DFT results

r²SCAN predicts that PdCs$_2$ClF$_3$ (space group Amm2) has a calculated VBM–CBM gap of 2.22 eV.